Calculated properties

DFT-LDA predicts that Nb4Mn4Ni4Al3Ga (space group P-43m) has a cell volume of 201.9 Å³ and a number of formula units Z of 1.
r2SCAN meta-GGA gives Y2Au3GaAl4 (space group P-4m2) a volume of the unit cell (10 atoms) of 192.9 Å³ and a volume per atom of 19.29 Å³.
optB86b-vdW gives NbSbS3 (space group Pnma) a unit cell volume of 417.0 Å³ and a number of atoms in the cell of 20.
HSEsol gives A15 Mo₃Al (space group Pm-3n, cubic) a cell volume V of 117.0 Å³ and a number of formula units Z of 2.